Calculated properties

r2SCAN predicts that ZnAg₂SnS₄ [I222, #23] has a conventional cell volume (Z = 2) of 361.2 Å³.
r2SCAN predicts that ScNi4As2 [P42/mnm] has a cell volume V (14 atoms) of 184.2 Å³.
r2SCAN predicts that Y₂PdGe₃ [P6/mmm, #191] has a conventional cell volume (12 atoms) of 247.6 Å³.
PBEsol gives Mg₂ZnCu₃ [R-3m, #166] a volume of the conventional unit cell (hexagonal axes) of 256.9 Å³, a number of formula units Z of 3 and a volume per atom of 14.27 Å³.
PET-OMAD-S (machine-learned potential) gives AlB2-type BaGa₂ a unit-cell volume (3 atoms) of 83.99 Å³.
r2SCAN+rVV10 gives AgC₂Sb [P1, #1] a cell volume V of 1201 Å³ and a number of formula units Z of 18.
PET-OMat-S (machine-learned potential) predicts that CdZn₃Te₄ [R3m, #160] has a volume of the conventional unit cell (hexagonal axes) of 748.5 Å³ and a number of formula units Z of 3.
SOGGA predicts that RbMgAuSe₂ [Cmme, #67] has a cell volume of 539.2 Å³ and a number of atoms in the cell of 20.
rev-vdW-DF2 gives As₂S₃ (arsenic trisulfide) [Pnma, #62] a unit cell volume (Z = 4) of 428.6 Å³.
PBEsol gives ZrSc₂Pt₃Zn₃ [Amm2, #38] a unit cell volume of 304.1 Å³ and a number of formula units Z of 2.
r2SCAN+U gives Ag₃Cu₅O₄ [C2/m, #12] a volume of the unit cell (Z = 2) of 352.1 Å³.
r2SCAN predicts that HgCoS₂ [R-3m, #166] has a unit cell volume (hexagonal axes) of 221.6 Å³ and a number of atoms in the cell of 12.